{"formula": "thiospinel NiRh2S4", "xc": "HSE06 hybrid DFT", "theoretical band-gap energy [eV]": 0.60}
{"formula": "LaOPZn", "sg": "R-3m", "case": "-4.5% uniaxial strain along [11-20]", "xc": "HSE03", "theoretical band-gap energy [eV]": 1.54, "lab value": "unstrained LaOPZn (phase not stated): optical gap = 1.7 eV (direct allowed; weak absorption tail below 3 eV, assigned with bulk data and calculations, optical absorption)"}
{"formula": "Ag2AuMg4", "sg": "R-3m", "xc": "LDA (VWN)", "theoretical band-gap energy [eV]": 0.00}
{"formula": "Cd3In2O6", "sg": "R3m", "case": "on the lattice of Mg3In2O6", "xc": "DD-r2SCANH", "theoretical band-gap energy [eV]": 2.21}
{"formula": "Mo3NNi3", "sg": "Fd-3m", "xc": "r2SCAN+rVV10", "theoretical band-gap energy [eV]": 0.00}
{"formula": "BaMn2O5Pr", "sg": "P4/mmm", "xc": "HSE06 hybrid DFT", "remark": "4f levels left out", "theoretical band-gap energy [eV]": 0.00}
{"formula": "AgSbSn2", "sg": "R-3m", "xc": "r2SCAN meta-GGA", "theoretical band-gap energy [eV]": 0.00}
{"formula": "MoO5Tc", "sg": "C2/c", "xc": "HSE06 hybrid DFT", "theoretical band-gap energy [eV]": 1.16}
{"formula": "Sr0.75Ca1.25SiO4", "sg": "P21/c", "case": "random alloy", "xc": "HSE06 hybrid DFT", "theoretical band-gap energy [eV]": 6.38}
{"formula": "Ba2PbSe4Sr", "sg": "P2/m", "case": "+1.5% biaxial strain in the (001) plane", "xc": "TASK", "theoretical band-gap energy [eV]": 3.35}
{"formula": "Gd4Si3S12", "sg": "P21/c", "xc": "HSE06 hybrid DFT", "theoretical band-gap energy [eV]": 3.22}
{"formula": "RhAsTe", "sg": "P213", "case": "on the lattice of RhAsSe", "xc": "DD-RSH-CAM+SOC", "theoretical band-gap energy [eV]": 0.75}